Calculated properties

| Formula | Space group | Case | Functional | Remark | Result |
|---|---|---|---|---|---|
| Ag4RhCu | I422 | - | DFT-PBEsol | without LO-TO splitting | maximum zone-center phonon frequency (no LO-TO splitting) 298 cm^-1 |
| strontium phosphide (Sr₃P₄) | Fdd2, No. 43 | Se_{P} center, site 16b at 0.09 0.17 0.99 | DFT-HSE06 | - | (+/0) charge transition level above the VBM 0.63 eV; (+/0) charge transition level below the CBM 0.87 eV; (0/-) charge transition level above the VBM 0.95 eV; (0/-) charge transition level below the CBM 0.54 eV |
| Tb(HCO₂)₃ | R3m, No. 160 | - | DFT-r2SCAN | - | in-plane (ab) hole effective mass 36 m_e; c-axis hole mass mh,c 0.72 m_e |
| bilayer Ta2Pd3Te5 | - | - | r2SCAN+rVV10 | this method failed a lab check: work of separation | interfacial work of separation 0.353 J m⁻² |